Q: What does GGA-PBEsol give for La<sub>2</sub>FeAlSe<sub>6</sub> [Fm-3m]?
A: The cell volume V is 890.5 Å³ and the number of formula units Z is 4.

Task: estimate the GGA-PBEsol result for In<sub>2</sub>NAs [R3m].
Answer: unit cell volume (hexagonal axes) 255.4 Å³ and number of atoms in the cell 12

Q: What does MACE-MPA-0+D3(BJ) (machine-learned potential) give for NaAgZnSnS<sub>4</sub> [I-4]?
A: The cell volume is 375.9 Å³, the number of formula units Z is 2 and the volume per atom is 23.49 Å³.

Task: estimate the r²SCAN result for BaOsPtO<sub>6</sub> [P-31c].
Answer: unit cell volume 275.9 Å³ and number of atoms in the cell 18

Task: estimate the r²SCAN result for CrFePt6 [P4/mmm].
Answer: volume of the unit cell 118.1 Å³ and number of formula units Z 1

Task: estimate the r2SCANh result for Ag<sub>2</sub>PtO<sub>3</sub> [Cm].
Answer: volume of the unit cell 324.2 Å³ and number of atoms in the cell 24

Q: What does r²SCAN give for Mg<sub>2</sub>ZrZn<sub>6</sub> [P6/mmm]?
A: The cell volume V is 149.5 Å³ and the number of formula units Z is 1.

Q: What does GGA-PBEsol give for LaSr<sub>3</sub>Pd [I4mm]?
A: The unit-cell volume is 416.2 Å³ and the number of atoms in the cell is 10.

Task: estimate the GGA-PBE result for BiSb<sub>3</sub>S<sub>2</sub>Te<sub>4</sub> [Cm].
Answer: unit cell volume 644.8 Å³ and number of formula units Z 2

Q: What does r2SCANh give for Ti<sub>22</sub>Ta<sub>2</sub>O<sub>49</sub> [Pmm2]?
A: The unit cell volume is 823.4 Å³, the number of atoms in the cell is 73 and the volume per atom is 11.28 Å³.

Q: What does PET-OMat-S+D3(BJ) (machine-learned potential) give for ordered Mg<sub>0.5</sub>Hg<sub>0.5</sub>S [P-4m2]?
A: The unit cell volume is 95.89 Å³ and the number of atoms in the cell is 4.

Task: estimate the r²SCAN result for WPt<sub>3</sub> [Cm].
Answer: unit-cell volume 974.1 Å³ and number of formula units Z 16

Task: estimate the r2SCANh result for Sc<sub>3</sub>BiO [Pm-3m].
Answer: cell volume V (5 atoms) 91.75 Å³ and volume per atom 18.35 Å³

Q: What does r2SCANh give for InGaS3 [P61]?
A: The volume of the conventional unit cell is 715.2 Å³, the number of atoms in the cell is 30 and the volume per atom is 23.84 Å³.

Task: estimate the PET-OMat-S (machine-learned potential) result for CaRhNi [Imma].
Answer: unit cell volume 199.7 Å³, number of formula units Z 4 and volume per atom 16.64 Å³

Task: estimate the r²SCAN result for Chevrel phase CaMo<sub>6</sub>S<sub>8</sub>.
Answer: volume of the unit cell (hexagonal axes, Z = 3) 841.5 Å³